Simulation summary

1. Zr3O3N2 in Cmc21: r2SCAN Ps 43.3 μC/cm2, upper limit of the energy barrier to polarisation reversal 121 meV/atom, upper bound to the double-well depth of the polar distortion 121 meV/atom, ideal polarisation reversal field (upper limit) 48.2 MV/cm, excess energy of the non-polar reference phase over the polar crystal 121 meV/atom
2. RbVBr3 in P63cm: r2SCAN+U+rVV10 Ps 0.0 μC/cm2, upper limit of the energy barrier to polarisation reversal 0.0 meV/atom, upper bound to the double-well depth of the polar distortion 0.0 meV/atom, excess energy of the non-polar reference phase over the polar crystal 0.0 meV/atom
3. CuNbO3 in P21/c: r2SCAN Ps 0.0 μC/cm2
4. WMoO6 in R3m: r2SCAN Ps 83.1 μC/cm2, upper limit of the energy barrier to polarisation reversal 60.1 meV/atom, upper bound to the double-well depth of the polar distortion 60.1 meV/atom, ideal polarisation reversal field (upper limit) 13.1 MV/cm, excess energy of the non-polar reference phase over the polar crystal 60.1 meV/atom
5. FeSnF4 in C2/c: r2SCAN+U Ps 0.0 μC/cm2
6. Aurivillius-phase SrBi2Ta2O9 in Cmc21: r2SCAN Ps 38.4 μC/cm2, upper limit of the energy barrier to polarisation reversal 4.1 meV/atom, upper bound to the double-well depth of the polar distortion 4.1 meV/atom, ideal polarisation reversal field (upper limit) 1.9 MV/cm, excess energy of the non-polar reference phase over the polar crystal 4.1 meV/atom; vs observed: spontaneous polarisation 5.8 μC/cm² (ceramic, 298 K)